| crystal | symmetry | functional | result |
|---|---|---|---|
| Zr$_2$Co$_2$Ni | #71 | r2SCAN | cell volume (10 atoms) 151.0 Å³ |
| zinc chloride (ZnCl$_2$) | #58 | LAK | conventional cell volume (Z = 2) 128.1 Å³ |
| KNa$_2$YBrCl$_5$ | #1 | r2SCAN | cell volume 287.8 Å³; number of atoms in the cell 10 |
| InAl$_2$Sb$_3$ | #44 | PBE | unit cell volume (12 atoms) 387.1 Å³; volume per atom 32.26 Å³ |